DFT results

Calculations on Na2CaLuF8 (I-4m2) with DFT-HSE06 yield a computed E_g (one spin channel) of 9.53 eV. With DFT-HSE06, we obtain for orthorhombic half-doped LSMO (Imm2) a computed E_g (one spin channel) of 4.20 eV. Calculations on double perovskite FeIrO6Sr2 (P2_1/c) with DFT-HSE06 yield a computed E_g (one spin channel) of 4.00 eV. With DFT-HSE06, we obtain for triclinic Br8Co2Tl3 (P-1) a computed E_g (one spin channel) of 3.45 eV. Calculations on cubic AgMn4Se8Zn (F-43m) with DFT-HSE06 yield a computed E_g (one spin channel) of 1.77 eV. Calculations on Ag2MnV2Se6 (C2/m) with DFT-HSE06 yield a computed E_g (one spin channel) of 1.81 eV. Calculations on rhombohedral Na3NiO8Rh3 (R-3m) with DFT-HSE06 yield a computed E_g (one spin channel) of 3.61 eV. With DFT-HSE06, we obtain for cubic FeMgO6Sr2 (Fm-3m) a computed E_g (one spin channel) of 2.47 eV. With DFT-HSE06, we obtain for cubic CuGaMn4Se8 (F-43m) a computed E_g (one spin channel) of 0.83 eV. With DFT-HSE06, we obtain for cubic Br8Pu3Rb (Pm-3m) a computed E_g (one spin channel) of 5.02 eV. With DFT-HSE06, we obtain for rhombohedral BiMn4Se8 (R-3m) a computed E_g (one spin channel) of 2.08 eV. With DFT-HSE06, we obtain for tetragonal Co2FeSi (P4/mmm) a computed E_g (one spin channel) of 0.61 eV. With DFT-HSE06, we obtain for RbCaPu2Cl8 (P2/m) a computed E_g (one spin channel) of 6.60 eV. With DFT-HSE06, we obtain for tetragonal perovskite SRO (I4/mcm) a computed E_g (one spin channel) of 1.41 eV. Calculations on cubic Ca2FO6Ta2 (Fd-3m) with DFT-HSE06 yield a computed E_g (one spin channel) of 5.16 eV. With DFT-HSE06, we obtain for Am5Ru2O12 (C2/m) a computed E_g (one spin channel) of 3.56 eV.